We ran r2SCAN+rVV10 on La8P3Te4Se [#166] and found that its density of electronic states at εF is 0.39 per eV per atom. When Sc8In [I4/mmm] is calculated with r²SCAN, the density of electronic states at εF is 1.04 per eV per atom. We ran r²SCAN on Ti8Sn4ON3 [#164] and found that its density of electronic states at εF is 0.77 per eV per atom. When ScZrPt2 [Cmcm] is calculated with r²SCAN, the density of electronic states at εF is 0.53 per eV per atom. When Ta2MoPd [#123] is calculated with r²SCAN, the density of electronic states at εF is 0.80 per eV per atom. We ran r²SCAN on LaMg7 [#187] and found that its density of electronic states at εF is 0.67 per eV per atom. We ran r²SCAN on CaZn13 [Fm-3c] and found that its density of electronic states at εF is 0.15 per eV per atom. When Gd2Au5Al10Si2 [I4/mmm] is calculated with r²SCAN, the density of electronic states at εF is 0.25 per eV per atom. When SrRh2GaSn [#129] is calculated with r²SCAN, the density of electronic states at εF is 0.45 per eV per atom. When MoPd6Au [P4/mmm] is calculated with r²SCAN, the density of electronic states at εF is 0.48 per eV per atom. When TbCd3 [#63] is calculated with r²SCAN, the density of electronic states at εF is 0.45 per eV per atom. When Ca5PtAu2 [#55] is calculated with r²SCAN, the density of electronic states at εF is 0.50 per eV per atom. When Y12Ru6Bi [Im-3] is calculated with r²SCAN, the density of electronic states at εF is 0.78 per eV per atom. We ran r²SCAN on Na2PdAuIn4 [#38] and found that its density of electronic states at εF is 0.36 per eV per atom. We ran r²SCAN on Y3Ir2Al3 [#62] and found that its density of electronic states at εF is 0.76 per eV per atom. We ran r²SCAN on YPt4Zn [#216] and found that its density of electronic states at εF is 0.33 per eV per atom. We ran r²SCAN on La4Pt [#87] and found that its density of electronic states at εF is 0.77 per eV per atom. We ran r²SCAN on MgPd7Au4 [#2] and found that its density of electronic states at εF is 0.50 per eV per atom. We ran r²SCAN on Pd8Bi2As [#123] and found that its density of electronic states at εF is 0.60 per eV per atom. When MgCoZn2 [I4/mmm] is calculated with r²SCAN, the density of electronic states at εF is 0.25 per eV per atom. We ran r2SCAN+rVV10 on AsN2Se2 [#12] and found that its density of electronic states at εF is 0.38 per eV per atom. We ran r²SCAN on Sc6Pd5Si [#65] and found that its density of electronic states at εF is 0.60 per eV per atom. When BaSrAuGeSi2 [Fmmm] is calculated with r²SCAN, the density of electronic states at εF is 0.13 per eV per atom. We ran r2SCAN+rVV10 on RbCe2S6 [#71] and found that its density of electronic states at εF is 0.52 per eV per atom. When BaBiO3 [Imma] is calculated with r²SCAN, the density of electronic states at εF is 0.18 per eV per atom. We ran r²SCAN on La2Pt8Si [#38] and found that its density of electronic states at εF is 0.43 per eV per atom. When RuPd3In4 [#123] is calculated with r²SCAN, the density of electronic states at εF is 0.30 per eV per atom. We ran r²SCAN on V3GaC2 [#194] and found that its density of electronic states at εF is 0.57 per eV per atom. We ran r²SCAN on UReB4 [#55] and found that its density of electronic states at εF is 0.37 per eV per atom. We ran r²SCAN on L12 YPt3 [#221] and found that its density of electronic states at εF is 0.72 per eV per atom. When PdAu6 [#123] is calculated with r²SCAN, the density of electronic states at εF is 0.28 per eV per atom. When Sc3MnIn3Ge2 [#189] is calculated with r²SCAN, the density of electronic states at εF is 0.45 per eV per atom.